Calculated properties

1. tetragonal CrPd14Bi [#123]: r²SCAN density of states at the Fermi energy 1.27 per eV per atom
2. CsBaVS4 [Pnma], at 300 K: r²SCAN+rVV10 κph ∥ a 0.48 W m⁻¹ K⁻¹, lattice contribution to the b-axis thermal conductivity 0.67 W m⁻¹ K⁻¹, κL along c 0.55 W m⁻¹ K⁻¹
3. ZrTi2Ni4As4 [Pm]: r²SCAN with spin–orbit coupling (remark: The undoped crystal's own electrons and holes change the coefficient by 10 μV/K or more up to 10²¹ per cm³ at 300 K, up to 10²¹ at 600 K and up to 10²¹ at 900 K, and the second set's often at heavier doping and lower temperature too. Those values, of which some even have their sign reversed, hang on the overlap, and on giving electrons and holes the same relaxation time. r2SCAN can close a real gap. HSE06 gives these bands no gap) intrinsic σ/τ along the most conductive axis at 300 K 26 ×10¹⁸ per Ω m s, intrinsic σ/τ along the most conductive axis at 600 K 33 ×10¹⁸ per Ω m s, intrinsic σ/τ along the most conductive axis at 900 K 40 ×10¹⁸ per Ω m s, undoped electrical conductivity normalised by relaxation time τ (second principal axis, 300 K) 19 ×10¹⁸ per Ω m s, undoped electrical conductivity normalised by relaxation time τ (second principal axis, 600 K) 21 ×10¹⁸ per Ω m s, undoped electrical conductivity normalised by relaxation time τ (second principal axis, 900 K) 22 ×10¹⁸ per Ω m s
4. Sr2TlInCl6 [R3]: MACE-MPA-0 (machine-learned potential) isotropic shear modulus μ (Hill approximation) 6.59 GPa, Young's modulus (Voigt–Reuss–Hill average) 17.65 GPa, single-crystal elastic constant C11 27.91 GPa, single-crystal elastic constant C12 16.96 GPa, single-crystal elastic constant C13 14.00 GPa, single-crystal elastic constant C33 21.96 GPa
5. orthorhombic Zr4Cu3Au [#25]: r²SCAN (remark: elastically unstable) C44 62.3 GPa, C66 56.0 GPa
6. rhombohedral Sc2AlMoO6 [#146]: r²SCAN+U ∂Eg/∂p -8.7 meV/GPa, calculated change in band gap per unit volumetric strain 1.75 eV, calculated dE_g^dir/d ln V 1.44 eV, slope of ln(magnetic moment) vs. ln(volume) 0.15, inverse volume compressibility 202 GPa
7. C15 ZrCo2 [Fd-3m]: the RPA on formation and cohesion (on r²SCAN's orbitals) cohesive energy E_coh from ACFDT-RPA 5.01 eV per atom
8. tetragonal WSi2, vacancy-mediated silicon self-diffusion, path: the easiest that leads in all three directions: r²SCAN on a learned potential's paths Em (3D) 1.33 eV
9. trigonal LaZrCo2Ge2 [#164]: r²SCAN (remark: without LO-TO splitting) maximum zone-center phonon frequency (no LO-TO splitting) 241 cm⁻¹
10. Cs3Ru2Cl9 [P63/mmc]: r²SCAN+rVV10 modulus of rigidity 10.1 GPa, modulus of elasticity 25.2 GPa, ν 0.25, crystal density 3.95 g/cm3, inverse volume compressibility 17.0 GPa, universal anisotropy factor AU 0.09
11. tetragonal Ba3Lu2O7 [#139]: r²SCAN ε2^inter(0.5 eV) 17, ε2^inter(0.75 eV) 14, ε2^inter(1 eV) 8.6, ε2^inter(1.25 eV) 5.0, ε2^inter(1.5 eV) 3.2, ε2^inter(2 eV) 0.82
12. MoSi2N4 monolayer on a Sb(0001) electrode: r²SCAN+rVV10 with HSE06 band edges (remark: this method failed a lab check: a barrier's change between two contacts, against spectra) Schottky barrier height for electrons 0.595 eV, Schottky barrier height for holes 1.782 eV
13. PtIr2Cu3 [P-6m2]: LDA frequency of the lowest Γ-point optical mode (negative values denote imaginary frequencies) 33.41 cm⁻¹
14. La4Al2O9 [P21/c], La on Al's site, site 4e at 0.15 0.19 0.62: DD-RSH-CAM transition level (+2/0) above Ev 2.04 eV, transition level (+2/0) below Ec 5.17 eV, acceptor level (0/-1) above Ev 6.08 eV, acceptor level (0/-1) below Ec 1.13 eV, double acceptor level (-1/-2) above Ev 6.47 eV, double acceptor level (-1/-2) below Ec 0.74 eV
15. amorphous B51C49 at 1.772 g/cm³: r²SCAN+rVV10 (remark: a learned potential made the glass; this method failed its lab check; its conductivities tend to be low) Allen-Feldman thermal conductivity at 300 K 1.39 W m⁻¹ K⁻¹, thermal diffusivity D at T = 300 K 0.777 mm²/s
16. tetragonal FeSbO4 [#109]: MACE-MPA-0 (machine-learned potential) (remark: without LO-TO splitting) maximum zone-center phonon frequency (no LO-TO splitting) 677 cm⁻¹